Computed values

When Nd4S3Br6 (space group C2/c, no. 15) is calculated with r²SCAN+rVV10, the unit cell volume is 1438 Å³ and the number of formula units Z is 4. We ran AM05 on lead sulphide (space group I4/mmm, no. 139) and found that its unit cell volume (Z = 2) is 103.3 Å³. We ran r2SCAN on CrAgAl2 (space group P4mm, no. 99) and found that its volume of the conventional unit cell is 1230 Å³ and its number of formula units Z is 20. When V8Pt (space group I4/mmm, no. 139) is calculated with PBE, the volume of the conventional unit cell is 244.8 Å³ and the number of formula units Z is 2. When HfMo3N2 (space group P4mm, no. 99) is calculated with PET-OMat-S (machine-learned potential), the unit cell volume is 75.78 Å³, the number of formula units Z is 1 and the volume per atom is 12.63 Å³. When La2Sr2S3OCl2 (space group Pm, no. 6) is calculated with PBEsol, the cell volume (10 atoms) is 358.1 Å³. When potassium enneahydridorhenate (space group P-62m, no. 189) is calculated with rVV10, the unit-cell volume is 423.0 Å³ and the number of atoms in the cell is 36. When CoPt3Al4 (space group R3, no. 146) is calculated with r2SCAN, the cell volume (hexagonal axes) is 334.1 Å³ and the number of atoms in the cell is 24. We ran MACE-MPA-0 (machine-learned potential) on WRu (space group Amm2, no. 38) and found that its conventional cell volume (12 atoms) is 179.7 Å³. We ran vdW-DF3-opt1 on AsP2S6 (space group P-31m, no. 162) and found that its unit cell volume (Z = 1) is 170.3 Å³. When AuCu2PS4 (space group I-42m, no. 121) is calculated with r²SCAN+D4, the unit cell volume (16 atoms) is 288.5 Å³. We ran SCAN on GaAl7N8 (space group P3m1, no. 156) and found that its volume of the unit cell is 167.6 Å³ and its number of formula units Z is 1.